Calculated properties

Calculations on orthorhombic CeAsO4F in #62 with r²SCAN yield a hole Frohlich coupling of 4.54, a hole polaron binding of 287 meV, a hole polaron mass of 10 m_e and a mean longitudinal polar phonon of 59 meV.
Calculations on triclinic PdAs2F12 in #2 with r²SCAN+rVV10 and r²SCAN yield a hole Frohlich coupling of 16.6 and a mean longitudinal polar phonon of 56 meV.
With r²SCAN, we obtain for triclinic La5SrF17 in #1 a hole Frohlich coupling of 9.88 and a mean longitudinal polar phonon of 48 meV.
With r²SCAN, we obtain for hexagonal Ta7BiO19 in #182 a hole Frohlich coupling of 4.09, a hole polaron binding of 337 meV and a mean longitudinal polar phonon of 77 meV.